Crystal & Space group & Case & Theory & Remark & Result \\
\hline
Zr8AgAuIn2 & C2/m & +1% biaxial strain in the (001) plane & HISS+SOC & - & volume 21.8 A^3/atom \\
IrCuAl2 & Fm-3m & - & optB88-vdW & - & volume 13.9 A^3/atom \\
AgRuVO6 & C2/c & - & DFT (r2SCAN) & - & Néel temperature 267 K; mean-field estimate of the ordering temperature 345 K; paramagnetic Curie temperature θp -104 K; spin-wave bandwidth 336 meV; maximum magnon velocity 38 km/s; minimum spin-wave velocity 24 km/s \\
Y5MgAl3 & P63/mcm & - & DFT (r2SCAN) & - & average Y Bader charge 1.27 e; average Mg Bader charge 0.42 e; average Al Bader charge -2.26 e \\
CsNa2PuI6 & R3 & - & r²SCAN+rVV10 & - & me* (∥ ab) 44 m_0 \\
Ag4GaAl3 & C2/m & - & DFT (r2SCAN) & - & imaginary part of the interband dielectric function at 0.5 eV 136; imaginary part of the interband dielectric function at 0.75 eV 58; imaginary part of the interband dielectric function at 1 eV 34; imaginary part of the interband dielectric function at 1.25 eV 22; imaginary part of the interband dielectric function at 1.5 eV 17; imaginary part of the interband dielectric function at 2 eV 17 \\
rhombohedral barium bismuth oxide & - & under +2.25% shear between [1-100] and [0001] & PET-OMAD-S (machine-learned potential) & doubtful: the cells may differ in a second way, such as a distortion that only some of them made, so their differences needn't come from the stated change & strain energy per atom 0.198 meV per atom; τ 0.908 GPa \\
Hg2GeO4 & Fddd & Hg on Ge's site & r²SCAN+rVV10 with HSE06 band edges & further charges may be stable & number of unpaired electrons (q = -1) 1; number of unpaired electrons (q = -2) 0.00 \\
Ta2TiC2Si & I4mm & neutral Ta vacancy defect (5-fold site), 30 atoms per supercell & HSE12s & - & mean density of states in a window of roughly ±0.4 eV centred on EF 0.281 states/eV per atom \\
HfPSe & P4/nmm & - & r²SCAN+rVV10 & - & zz component of the Hf electric-field-gradient tensor in its principal axis system 4.06 ×10²¹ V/m²; Hf-site field-gradient asymmetry parameter 0.00; Hf quadrupolar coupling constant CQ (absolute value) 331 MHz; highest ν_NQR(Hf) 70.8 MHz; zz component of the P electric-field-gradient tensor in its principal axis system -8.39 ×10²¹ V/m²; P-site field-gradient asymmetry parameter 0.00 \\
HgIn2S4 & Fd-3m & - & r²SCAN + spin-orbit coupling & The undoped crystal's own electrons and holes change the coefficient by 10 μV/K or more up to 10¹⁹ per cm³ at 900 K, and the second set's often at heavier doping and lower temperature too. Those values hang on the gap, and on giving electrons and holes the same relaxation time. r2SCAN usually makes a gap too narrow. HSE06 gives these bands a gap of 1.42 eV & intrinsic thermopower at 600 K -601 uV/K; intrinsic thermopower at 900 K -391 uV/K \\
La2Ni2In & P4/mbm & - & DFT (r2SCAN) & - & volume-normalized absorption cross section of a small nanosphere in water (400–700 nm) 17 μm²/μm³; volume-normalized absorption cross section of a small nanosphere in water (700–1350 nm) 5.3 μm²/μm³ \\
NiRhZn & P-3m1 & - & DFT (r2SCAN) & - & volume-normalized absorption cross section of a small nanosphere in water (400–700 nm) 15 μm²/μm³; volume-normalized absorption cross section of a small nanosphere in water (700–1350 nm) 3.7 μm²/μm³ \\
3R-tungsten(IV) sulfide & - & H at an interstitial site & r²SCAN+rVV10 with HSE06 band edges & - & number of unpaired electrons (q = +1) 0.00; number of unpaired electrons (q = 0) 1; number of unpaired electrons (q = -1) 0.00 \\
cubic ScPt3 (100) deposited on thortveitite-type indium disilicate (110) & - & - & r²SCAN+rVV10 & this method failed a lab check: work of separation & ideal work of separation 2.36 J/m^2 \\
Ti5InSb2 & I4/mcm & - & DFT (r2SCAN) & - & titanium 3d density of states at the Fermi energy per eV per titanium atom 1.00; indium 5s density of states at the Fermi energy per eV per indium atom 0.003; indium 5p density of states at the Fermi energy per eV per indium atom 0.11; antimony 5s density of states at the Fermi energy per eV per antimony atom 0.006; antimony 5p density of states at the Fermi energy per eV per antimony atom 0.044 \\
V5Cu & Cmmm & - & DFT-PBEsol & - & bulk modulus B0 192 GPa \\
SbSe6IF6 & P2/c & - & r²SCAN+rVV10 shifted to the HSE06 gap & - & static refractive index n(0) 2.32; high-frequency dielectric constant 5.39; index of refraction n for 589 nm light 2.69; static electronic birefringence 0.345; Δn at 589 nm 0.831; direct optical absorption onset E_onset at 1 μm⁻¹ 2.33 eV \\
Rh2NbGa & P4/mmm & - & DFT (r2SCAN) & - & elastic modulus c11 381 GPa; elastic modulus c12 131 GPa; elastic modulus c13 176 GPa; elastic modulus c33 340 GPa; elastic modulus c44 123 GPa; elastic modulus c66 79.0 GPa \\
Pb5S4Se & C2/m & constrained to the Ca5S4Se lattice & mTASK & - & calculated direct band gap 0.855 eV \\
In4Se3 & Pnnm & - & r²SCAN + spin-orbit coupling & The undoped crystal's own electrons and holes change the coefficient by 10 μV/K or more up to 10¹⁸ per cm³ at 600 K and up to 10¹⁹ at 900 K, and the second set's often at heavier doping and lower temperature too. Those values, of which some even have their sign reversed, hang on the gap, and on giving electrons and holes the same relaxation time. r2SCAN usually makes a gap too narrow. HSE06 gives these bands a gap of 0.59 eV & undoped electrical conductivity over relaxation time at 300 K 0.00040 ×10¹⁸ per Ω m s; undoped electrical conductivity over relaxation time at 600 K 0.054 ×10¹⁸ per Ω m s; undoped electrical conductivity over relaxation time at 900 K 0.37 ×10¹⁸ per Ω m s \\
RhPt2Zn & Cmmm & - & DFT (r2SCAN) & - & lowest zone-center optical phonon frequency (negative if imaginary) 66.36 cm⁻¹ \\
Au2HgGeS2Te2 & Fmm2 & - & WC & - & lowest zone-center optical phonon frequency (negative if imaginary) -32.12 cm⁻¹ \\
FeNi5Al & P4/mmm & - & DFT-PBEsol & not the ground state & magnetic moment 0.00 μB per atom \\
Ca3In2Sn & Cmmm & - & DFT (r2SCAN) & - & bare Drude plasma energy 4.25 eV; smallest principal Drude plasma energy ħω_p 3.04 eV; lowest-energy plasmon 11.36 eV; plasmonic quality factor −ε1/ε2 at 633 nm 0.92; αs (opaque sample) 32 %; luminous transmittance of a 10 nm thick film 37 % \\
K4InCl5 & C2/m & - & r²SCAN+rVV10 & - & me* (DOS) 4.6 m_0; NC (300 K) 2.5e+20 per cm³; energy separation between the two lowest conduction bands 0.22 eV; effective mass of holes 13 m_0; mh* (DOS) 12 m_0; Nv at 300 K 1.1e+21 per cm³ \\
Li2EuGeS4 & I-42m & 300 K & DFT (r2SCAN) & - & phonon thermal conductivity along the a axis 2.5 W/m-K; b-direction phonon thermal conductivity kph 2.5 W/m-K; κph ∥ c 2.3 W/m-K \\
Pt2CuAl3 & P-3m1 & - & PET-OMat-S (machine-learned potential) & - & ΔEf -0.76 eV per atom \\
K3Sr2Ca2Bi3F20 (010) & Cmm2 & - & DFT (r2SCAN) & - & surface ionization potential 7.08 eV \\
fcc cobalt metal & - & substitutional Cd, on 1 of 27 sublattice sites & MS-B86bl & - & mean density of states in a window of roughly ±0.4 eV centred on EF 0.716 states/eV per atom; spin polarization near the Fermi level -54.76 %; total spin magnetic moment of the cell 45.76 Bohr magnetons; highest spin moment of any atom 1.826 Bohr magnetons \\
Mg2Sr & I41/amd & - & r²SCAN+SOC & - & mean density of states in a window of roughly ±0.4 eV centred on EF 0.714 states/eV per atom \\
W(110) on ZrO2(110) (polar orthorhombic hafnia structure) & - & - & r²SCAN+rVV10 & - & equilibrium interfacial distance d0 1.97 Å \\